Simulation summary

According to DFT (PBEsol), Fe₆InSb (space group #123) ((001) biaxial strain, ε = +1.2%) has a magnetic moment per atom of 1.67 μB per atom. According to r2SCAN meta-GGA, In₃OY₆ (space group #36) has a magnetic moment per atom of 0.00 μB per atom. At the HSE06+D3 level, cubic HgTe shows a magnetic moment per atom of 0.00 μB per atom. At the r2SCAN+rVV10 level, Ba₆N₃Te (space group #11) shows a magnetic moment per atom of 0.03 μB per atom. According to r2SCAN+U, BaCu₃O₁₂Pd₄ (space group #204) has a magnetic moment per atom of 0.15 μB per atom. At the r2SCAN+rVV10 level, Cu₃P₂Ti (space group #123) (remark: the magnetic order is undecided) shows a magnetic moment per atom of 0.00 μB per atom. According to r2SCAN+U, AgCu₂F₈Na (space group #82) has a magnetic moment per atom of 0.00 μB per atom. At the r2SCAN meta-GGA level, PbZr₂ (space group #62) shows a magnetic moment per atom of 0.00 μB per atom.